{"compound": "FeCuNa3O4", "space_group": "C222_1, #20", "method": "DFT (r2SCAN)", "unit cell volume [Å³]": 457.6, "number of atoms in the cell": 36, "volume per atom [Å³]": 12.71}
{"compound": "Hf3ZrS2", "space_group": "P-3m1", "method": "hybrid DFT (HSE06)", "unit cell volume (12 atoms) [Å³]": 233.8}
{"compound": "Pb5S4Se", "space_group": "I-4m2, #119", "method": "PET-OMat-S (machine-learned potential)", "unit cell volume [Å³]": 744.9, "number of formula units Z": 2}
{"compound": "low cristobalite (SiO2)", "method": "rigid-ion Morse (force field)", "unit cell volume [Å³]": 159.3, "number of atoms in the cell": 12}